DFT results

[GGA-PBEsol] SiGeAs2O (P21): cell volume V = 203.4 Å³, number of formula units Z = 2, volume per atom = 20.34 Å³
[GGA-PBEsol] Rb2PtTe2 (Immm): unit cell volume (Z = 2) = 341.3 Å³
[LDA] ZrHfO4 (#59): unit cell volume = 128.0 Å³, number of atoms in the cell = 12
[r²SCAN] tetragonal Mg5YLa2 (#139): unit cell volume (16 atoms) = 447.8 Å³
[GGA-PBEsol] tetragonal AuIr2 (#139): unit cell volume = 90.54 Å³, number of formula units Z = 2, volume per atom = 15.09 Å³
[r²SCAN] Nb2Te (P4/nmm): cell volume V = 133.4 Å³, number of formula units Z = 2, volume per atom = 22.24 Å³
[r²SCAN+rVV10] monoclinic Bi2S5 (#4): unit-cell volume (56 atoms) = 1501 Å³
[r²SCAN] cubic Cu2ZrMg (#225): unit cell volume = 255.7 Å³, number of formula units Z = 4, volume per atom = 15.98 Å³